r²SCAN run on PdCrP [P6̄2m] finished: magnetic moment = 3.2 μB per formula unit
GGA-PBE run on Ti₂C [Fd3̄m] finished: net magnetic moment per formula unit = 0.00 μB
r²SCAN+rVV10 run on SnAl₂HgS₆ [P4̄] finished: net magnetic moment = 0.00 μB/formula unit
r²SCANh run on Ga₃₅CoN₃₆ [P3m1] (remark: the magnetic order is undecided) finished: net moment = 4.00 μB/formula unit
r²SCAN run on AlNiNb [F4̄3m] finished: magnetic moment per formula unit = 0.00 μB
r²SCAN run on zircon VTbO₄ (remark: 4f moments left out) finished: net magnetic moment per formula unit = 0.00 μB
GGA-PBEsol run on Y3Ge2 [R-3] finished: total spin moment = 0.00 μB per formula unit
MS-B86bl run on CsReCl6 [R-3] finished: magnetic moment = 2.0 μB per formula unit
DFT-LDA run on Pt₃Co₂Rh [P4/mmm] (remark: another spin order may be lower) finished: net magnetic moment per formula unit = 4.62 μB
optB88-vdW run on VSn3S7Se [P3m1] (remark: another spin order may be lower) finished: total magnetic moment per formula unit = 1.02 μB
r²SCAN run on TaCoZn2 [F-43m] finished: magnetic moment = 0.00 μB/formula unit
r²SCAN run on Pd₇Mn [P6̄m2] finished: net moment = 6.46 μB/formula unit
PBEsol+SOC run on HfFe2 [Fd-3m] finished: total spin moment per formula unit = 2.99 μB
r²SCAN run on Ga₈Co₉Sb₂ [I4/mmm] (remark: the magnetic order is undecided) finished: total magnetic moment per formula unit = 1.08 μB
SOGGA11 run on Cu₂Ti [Fd3̄m] (remark: another spin order may be lower) finished: magnetic moment per formula unit = 1.85 μB
r²SCANh run on Ga₂₄In₇PbN₃₂ [P4̄3m] finished: magnetic moment per formula unit = 0.00 μB
r²SCAN+rVV10 run on NbTa₂Br₂Cl₅ [C2/m] finished: total magnetic moment = 0.00 μB/formula unit
r²SCAN+rVV10 run on AgLi₂F₅ [C2/c] finished: total magnetic moment per formula unit = 0.00 μB
r²SCAN run on Pd₁₃S₂ [P1̄] finished: total magnetic moment = 0.00 μB per formula unit
r²SCAN run on Cu2MnGeTe4 [I-42m] finished: magnetic moment = 0.00 μB per formula unit
r²SCAN run on Cr₄MnNiSe₈ [F4̄3m] (remark: doubtful; another spin order may be lower) finished: total spin moment per formula unit = 15.00 μB
HSE06+D3 run on Mg₃Ge₃Se₄S₂ [P3̄m1] finished: magnetic moment = 0.00 μB per formula unit
r²SCAN run on Bi₂Ba₄O₉ [P6₃/mmc] finished: net moment per formula unit = 0.00 μB
r²SCAN run on Sm₂Sr₃Si₃O₁₂ [Ia3̄d] (remark: 4f moments left out) finished: total spin moment = 0.00 μB/formula unit
r²SCAN run on NbFePb₂O₆ [P4/mmm] (remark: another spin order may be lower) finished: net moment per formula unit = 4.83 μB
r²SCANh run on Ti₃GeO₈ [C222] finished: net magnetic moment = 0.00 μB/formula unit
r²SCAN run on GaCu₂ [P6̄2m] finished: total magnetic moment = 0.00 μB per formula unit
r²SCAN run on Li5Ni3N3 [P-62m] finished: total spin moment per formula unit = 0.00 μB
r²SCAN run on MnY₃B₇ [Cmcm] finished: net magnetic moment per formula unit = 0.00 μB
r²SCAN run on SnCu₂Ca [Fm3̄m] finished: total spin moment per formula unit = 0.00 μB
r²SCAN+U+rVV10 run on Mn₂(PO₄)(OH)·5H₂O [P1] finished: net magnetic moment per formula unit = 0.00 μB
PBEsol+U run on half-Heusler BiNiEr [F4̄3m] (remark: other calculations of this phase find no net moment) finished: net magnetic moment = 3.00 μB per formula unit